Al₂Ga₂Sb₃P (Cmm2)
functional: PET-OMat-S (machine-learned potential)
bulk modulus: 52 GPa

Ca₂Ir₅B₄ (Fmmm)
functional: r2SCAN
bulk modulus: 203 GPa

NaO2Cl (C2/c)
functional: PBEsol
bulk modulus: 24 GPa

PbSe4 (P1)
functional: r²SCAN+rVV10
bulk modulus: 21 GPa

Gd₂TeO₆ (P2₁2₁2₁)
functional: r2SCAN
bulk modulus: 137 GPa

BaPd₄O₈ (R-3m)
functional: r2SCAN
bulk modulus: 81 GPa

Ba₃GaO₄F (I4/mcm)
functional: SevenNet-l3i5 (machine-learned potential)
bulk modulus: 74 GPa

Zr₂Ru₅SiB₂ (P4/mbm)
functional: r2SCAN
bulk modulus: 261 GPa